Calculated properties

- I-42d CuAlS2(110) on Cmcm YBO3(100): r2SCAN+rVV10 with HSE06 band edges valence band offset of CuAlS2 with respect to YBO3 3.18 eV, conduction band offset of CuAlS2 with respect to YBO3 -0.806 eV
- tetragonal ZnGeAs2(110)/cubic CdTe(110): r2SCAN+rVV10 with HSE06 band edges valence band offset of ZnGeAs2 with respect to CdTe 0.497 eV, conduction band offset of ZnGeAs2 with respect to CdTe 0.227 eV
- apatite Ca5P3O12F(10-11)/orthorhombic SnS(100): r2SCAN+rVV10 with HSE06 band edges valence band offset of Ca5P3O12F with respect to SnS -3.16 eV, conduction band offset of Ca5P3O12F with respect to SnS 3.15 eV
- corundum-type Cr2O3(01-12)/tetragonal ZnGa2S4(100): r2SCAN+rVV10 with HSE06 band edges valence band offset of Cr2O3 with respect to ZnGa2S4 1.34 eV, conduction band offset of Cr2O3 with respect to ZnGa2S4 2.31 eV